Within r²SCAN+U, AgMn3O6 (P2/m) is found to have a ΔE$_f$ of -1.59 eV atom⁻¹.